Calculated properties

In1 Li1 Pd2 in Fm-3m, no. 225 by HSE06 -> volume of the unit cell (16 atoms) 250.6 Å³, volume per atom 15.67 Å³
K27 Li5 Si32 in R3, no. 146 by HSE06 -> volume of the unit cell (hexagonal axes) 5879 Å³, number of atoms in the cell 192, volume per atom 30.62 Å³
Cd1 Hg2 Te4 Zn1 in I-4, no. 82 by sX-LDA -> volume of the unit cell 521.8 Å³, number of atoms in the cell 16, volume per atom 32.61 Å³
SrSn2BrF5 in P4mm by r2SCAN+rVV10 -> volume of the unit cell 152.5 Å³, number of atoms in the cell 9
N3 Nb1 Ti2 in P6_3/mmc, no. 194 by r2SCAN -> volume of the unit cell 118.6 Å³, number of formula units Z 2
C2 S2 Ta3 in R-3m, no. 166 by vdW-DF3-opt2 -> volume of the unit cell (hexagonal axes, Z = 3) 298.2 Å³
Bi1 Hf2 Ni2 Sb1 in C2/m, no. 12 by rVV10 -> volume of the unit cell (24 atoms) 532.1 Å³
Ag1 Cu3 Sn2 Y4 in Cm, no. 8 by PBEsol -> volume of the unit cell (Z = 2) 423.2 Å³
NaCa2Ir3O9 in Cmcm by r2SCAN -> volume of the unit cell 674.4 Å³, number of formula units Z 4
Ca1 Ir3 La1 Li1 in R3m, no. 160 by PBEsol -> volume of the unit cell (hexagonal axes) 321.1 Å³, number of atoms in the cell 18
Mn1 Ru1 Zn4 in Immm, no. 71 by r2SCAN (remark: not the ground state) -> volume of the unit cell 164.6 Å³, number of formula units Z 2
Ag2 Cl4 Cu1 Li1 in Amm2, no. 38 by PET-OMat-S+D3(BJ) (machine-learned potential) -> volume of the unit cell 356.0 Å³, number of formula units Z 2, volume per atom 22.25 Å³
Co(SCN)2 in C2/m by r2SCAN+rVV10 -> volume of the unit cell (14 atoms) 209.6 Å³, volume per atom 14.97 Å³
V1 W3 in Immm, no. 71 by WC -> volume of the unit cell 120.7 Å³, number of formula units Z 2
B1 Ga1 V2 in P6_3/mmc, no. 194 by r2SCAN+rVV10 -> volume of the unit cell 98.00 Å³, number of atoms in the cell 8
As1 In2 O8 V1 in Amm2, no. 38 by PET-OMAD-S (machine-learned potential) -> volume of the unit cell (24 atoms) 323.7 Å³
C1 Ge1 Mn3 in I4/mcm, no. 140 by r2SCAN -> volume of the unit cell (Z = 4) 232.6 Å³, volume per atom 11.63 Å³
H1 Mn2 Ni6 in P-3m1, no. 164 by r2SCAN -> volume of the unit cell 91.98 Å³, number of formula units Z 1
Co3 Fe4 Pt1 in Cmmm, no. 65 by MACE-MPA-0 (machine-learned potential) -> volume of the unit cell 197.4 Å³, number of atoms in the cell 16, volume per atom 12.34 Å³
antiperovskite Mg3AsN in Pm-3m by r2SCAN -> volume of the unit cell (5 atoms) 74.55 Å³, volume per atom 14.91 Å³
Eu1 Mn1 O2 in P4/mmm, no. 123 by r2SCAN -> volume of the unit cell (4 atoms) 52.60 Å³
Au1 Ge1 La1 in P6_3mc, no. 186 by r2SCAN -> volume of the unit cell 143.6 Å³, number of atoms in the cell 6
As2 In6 N1 P3 in Cm, no. 8 by PBEsol -> volume of the unit cell 584.3 Å³, number of formula units Z 2
Hf1 O6 Pb2 Ti1 in P4mm, no. 99 by PBEsol -> volume of the unit cell 131.8 Å³, number of atoms in the cell 10